DFT results

r²SCAN gives ZrPdGe (Pnma) a minimum matching area A_min on diamond(001) for a misfit tolerance of 2% of 158 Å² and a lattice-mismatch strain for the best simple fit to a diamond(001) substrate of 10.2 %.